Calculated properties

We ran r²SCAN on Ag2RuSc3 in P4/mmm and found that its principal EFG component V_zz at the Ru site is 5.11 ×10²¹ V/m², its EFG asymmetry (Ru) is 0.00, its Ru quadrupolar coupling constant C_Q (absolute value) is 56.8 MHz, its highest-frequency Ru NQR line is 17.1 MHz, its principal EFG component V_zz at the Ag site is -2.21 ×10²¹ V/m² and its EFG asymmetry (Ag) is 0.00.